Calculations on gallium antimonide with GGA-PBE yield a conventional cell volume (8 atoms) of 243.5 Å³ and a volume per atom of 30.44 Å³.

Calculations on cadmium phosphate [P21/c, monoclinic] with r2SCAN meta-GGA yield a conventional cell volume of 346.8 Å³ and a number of atoms in the cell of 26.

Calculations on ThMn2Ge2 [I4/mmm, tetragonal] with r2SCAN meta-GGA yield a conventional cell volume (Z = 2) of 188.6 Å³.

With rev-vdW-DF2, we obtain for silicon carbide [Pmma, orthorhombic] a conventional cell volume of 86.11 Å³ and a number of atoms in the cell of 8.

With GGA-PBEsol, we obtain for Ge2ZrTiO6 [P4mm, tetragonal] a conventional cell volume of 129.7 Å³, a number of formula units Z of 1 and a volume per atom of 12.97 Å³.

Calculations on cubic silver oxide [Pn-3m, cubic] with r2SCAN meta-GGA yield a conventional cell volume (6 atoms) of 107.6 Å³.

With rev-vdW-DF2, we obtain for antimony telluride [C2/m, monoclinic] a conventional cell volume (Z = 4) of 660.2 Å³.

With GGA-PBEsol, we obtain for Cs2RbKS2 [P-4m2] a conventional cell volume (6 atoms) of 237.7 Å³ and a volume per atom of 39.61 Å³.

With GGA-PBEsol, we obtain for Y2SbTe [Imma, orthorhombic] a conventional cell volume of 909.1 Å³ and a number of formula units Z of 8.

Calculations on VPt7 [Fm-3m, cubic] with GGA-PBEsol yield a conventional cell volume of 472.6 Å³, a number of formula units Z of 4 and a volume per atom of 14.77 Å³.

Calculations on CaH2F4 [Fddd] with GGA-PBEsol yield a conventional cell volume (Z = 8) of 590.9 Å³.

With r2SCAN meta-GGA, we obtain for HfTi3Ru2Pt2Sb4 [C2, monoclinic] a conventional cell volume of 474.8 Å³, a number of formula units Z of 2 and a volume per atom of 19.78 Å³.

Calculations on Ge2In2O5 [P-3m1, trigonal] with rev-vdW-DF2 yield a conventional cell volume of 122.8 Å³ and a number of formula units Z of 1.

With GGA-PBE, we obtain for Mg2HfZrSi2 [P-3m1, trigonal] a conventional cell volume of 108.2 Å³ and a number of atoms in the cell of 6.

With DFT-LDA, we obtain for LiIn7 [P-6m2, hexagonal] a conventional cell volume (8 atoms) of 188.3 Å³.

With GGA-PBEsol, we obtain for AgCdSb [F-43m] a conventional cell volume of 279.6 Å³, a number of formula units Z of 4 and a volume per atom of 23.30 Å³.